{"formula": "LaMg2I7", "sg": "C2/m", "xc": "r²SCAN+rVV10", "ΔEf [eV/atom]": -1.43}
{"formula": "Pb2FeTaO6", "sg": "Amm2", "xc": "r²SCAN+U", "ΔEf [eV/atom]": -2.12}